DFT results

When ordered Mg0.5Zn0.5Hf [P4mm, no. 99] is calculated with MACE-MPA-0 (machine-learned potential), the lowest optical phonon at the zone centre (negative if imaginary) is 92.95 cm⁻¹.